Simulation summary

r²SCAN+rVV10 predicts that SbF5 (I4/m) has a single-crystal elastic constant C11 of 32.1 GPa, a single-crystal elastic constant C12 of 11.3 GPa, a single-crystal elastic constant C13 of 7.0 GPa, a single-crystal elastic constant C33 of 266 GPa, a single-crystal elastic constant C44 of 19.6 GPa and a single-crystal elastic constant C66 of 16.7 GPa.
r2SCAN predicts that SrMgInAl2 (Imm2) has a single-crystal elastic constant C11 of 90.9 GPa, a single-crystal elastic constant C12 of 27.9 GPa, a single-crystal elastic constant C13 of 25.9 GPa, a single-crystal elastic constant C22 of 86.6 GPa, a single-crystal elastic constant C23 of 23.9 GPa and a single-crystal elastic constant C33 of 107 GPa.
r²SCAN+rVV10 gives MgGaAlTe2Se2 (P1) a single-crystal elastic constant C44 of 29.9 GPa, a single-crystal elastic constant C55 of 29.7 GPa, a single-crystal elastic constant C66 of 23.3 GPa, a single-crystal elastic constant C14 of -0.7 GPa, a single-crystal elastic constant C15 of -1.0 GPa and a single-crystal elastic constant C16 of -1.1 GPa.
r²SCAN+rVV10 and r²SCAN predicts that ordered W0.25Mo0.75Se2 (P-6m2) has a single-crystal elastic constant C11 of 190 GPa, a single-crystal elastic constant C12 of 45.1 GPa, a single-crystal elastic constant C13 of 11.3 GPa, a single-crystal elastic constant C33 of 47.9 GPa and a single-crystal elastic constant C44 of 15.7 GPa.
r2SCAN gives LaCo2SiC (Cmcm) a single-crystal elastic constant C44 of 57.2 GPa, a single-crystal elastic constant C55 of 104 GPa and a single-crystal elastic constant C66 of 81.2 GPa.
r2SCAN predicts that LaYAu (Amm2) has a single-crystal elastic constant C11 of 74.5 GPa, a single-crystal elastic constant C12 of 41.7 GPa, a single-crystal elastic constant C13 of 36.3 GPa, a single-crystal elastic constant C22 of 81.9 GPa, a single-crystal elastic constant C23 of 54.1 GPa and a single-crystal elastic constant C33 of 87.5 GPa.
r2SCAN gives Ca2YRuO6 (P21/c) a single-crystal elastic constant C46 of 7.1 GPa.
r2SCAN gives CsC3ON3 (P21/c) a single-crystal elastic constant C11 of 36.5 GPa, a single-crystal elastic constant C12 of 5.4 GPa, a single-crystal elastic constant C13 of 12.9 GPa, a single-crystal elastic constant C22 of 11.4 GPa, a single-crystal elastic constant C23 of 6.5 GPa and a single-crystal elastic constant C33 of 16.4 GPa.